Calculated properties

- GeNi2Y5 (space group I4/mcm): r²SCAN average imaginary part of the interband relative permittivity (800–2500 nm) 37
- NbGe (space group Cmcm): r²SCAN average imaginary part of the interband relative permittivity (800–2500 nm) 32
- Hf3IrAl3Si2 (space group P-62m): r²SCAN average imaginary part of the interband relative permittivity (800–2500 nm) 33
- Al2GeSiY2 (space group Amm2): r²SCAN average imaginary part of the interband relative permittivity (800–2500 nm) 24
- Ir2Sc3Si4 (space group C2/m): r²SCAN average imaginary part of the interband relative permittivity (800–2500 nm) 29
- Mg2Au3Ga (space group P-3m1): r²SCAN average imaginary part of the interband relative permittivity (800–2500 nm) 52
- AgBaGa2Mg (space group Imm2): r²SCAN average imaginary part of the interband relative permittivity (800–2500 nm) 27
- MoNi2Si3 (space group Pmc21): r²SCAN average imaginary part of the interband relative permittivity (800–2500 nm) 18
- Ho2AlSi2 (space group Immm): r²SCAN average imaginary part of the interband relative permittivity (800–2500 nm) 18
- Co2Ge2Pd (space group P4/mbm): r²SCAN average imaginary part of the interband relative permittivity (800–2500 nm) 27
- Hf3Rh5 (space group Cmmm): r²SCAN average imaginary part of the interband relative permittivity (800–2500 nm) 38
- FeCoRh (space group I4mm): r²SCAN average imaginary part of the interband relative permittivity (800–2500 nm) 33
- NOSn2Y6 (space group Fm-3m): r²SCAN average imaginary part of the interband relative permittivity (800–2500 nm) 20
- CSc3Si (space group P4/mbm): r²SCAN average imaginary part of the interband relative permittivity (800–2500 nm) 11
- Co2NiRh (space group Pmma): r²SCAN average imaginary part of the interband relative permittivity (800–2500 nm) 49
- Al2Ga5Sc5 (space group C2/m): r²SCAN average imaginary part of the interband relative permittivity (800–2500 nm) 38
- AuIrZr2 (space group Amm2): r²SCAN average imaginary part of the interband relative permittivity (800–2500 nm) 45
- Ag6GaMg (space group P4/mmm): r²SCAN average imaginary part of the interband relative permittivity (800–2500 nm) 30
- Mo6TaW (space group P4/mmm): r²SCAN average imaginary part of the interband relative permittivity (800–2500 nm) 34